Simulation summary

r2SCAN meta-GGA gives La4Nb4W5O27 (P4/mmm, #123) (wavelength: 633, thickness: 10) a minimum plasma energy over polarizations of 2.39 eV, an intermediate-to-maximum principal plasma frequency ratio of 0.53, a transparency bandwidth above the lowest plasmon energy of 1.96 eV, an optical reflectance for 633 nm light of 28 %, a plasmonic figure of merit −ε′/ε″ at 633 nm of 0.16 and a color coordinate L* of 48. r2SCAN meta-GGA gives Li63Al8N8 (P3m1, #156) (wavelength: 800, thickness: 10) a minimum plasma energy over polarizations of 0.00 eV, an intermediate-to-maximum principal plasma frequency ratio of 1, an optical reflectance for 800 nm light of 97 %, a plasmonic figure of merit −ε′/ε″ at 800 nm of 15.48, a color coordinate L* of 99 and an a* (+ red, − green) of -2. r2SCAN meta-GGA predicts that Mg13GeO12 (P63/mmc, #194) has a minimum plasma energy over polarizations of 0.01 eV, an intermediate-to-maximum principal plasma frequency ratio of 1, a solar absorption efficiency of a flat surface of 63 %, a visible light transmittance of a film 200 nm thick of 9 %, a plasmonic figure of merit −ε′/ε″ at 555 nm of 0.00 and an optical reflectance for 555 nm light of 24 %. r2SCAN meta-GGA predicts that (NH4)4NbW4O15 (P-4, #81) has a minimum plasma energy over polarizations of 3.56 eV, an intermediate-to-maximum principal plasma frequency ratio of 0.78, a solar absorption efficiency of a flat surface of 48 %, a visible light transmittance of a film 10 nm thick of 96 %, a plasmonic figure of merit −ε′/ε″ at 633 nm of 0.48 and an optical reflectance for 633 nm light of 34 %.